1. Sb₂Se₂S (space group #166), Zr dopant on a Sb site: a hydrogen-like model (on r²SCAN+rVV10's band mass) (remark: a hydrogen-like estimate) energy separation between the deepest defect level and the nearest band edge 0.00 eV, EC − ED for the Zr donor 0.00 eV
2. clausthalite (lead selenide), interstitial Fe: r²SCAN+rVV10, against HSE06's band edges energy separation between the deepest defect level and the nearest band edge 0.04 eV
3. AcH₂I (space group #164), Sr dopant on an Ac site: r²SCAN+rVV10, against HSE06's band edges energy separation between the deepest defect level and the nearest band edge 1.39 eV, EC − ED 2.12 eV, dopant acceptor level above the VBM 1.39 eV
4. Bi₂OS₂ (space group #129), interstitial Si: r²SCAN+rVV10, against HSE06's band edges energy separation between the deepest defect level and the nearest band edge 0.18 eV